DFT results

* GeₓCd₁₋ₓSe (x = 0.625) (Pnma, orthorhombic), chemically disordered alloy: HSE06 (remark: The cell didn't keep the structure that is given, since its atoms moved up to 3.0 Å from their sites and it was strained by 4%, so its values are those of a distorted form) calculated band gap 1.6 eV
* MgHg₂Zn₅S₈ (magnesium mercury zinc sulfide) (P3m1, trigonal): M06-2X calculated band gap 4.2 eV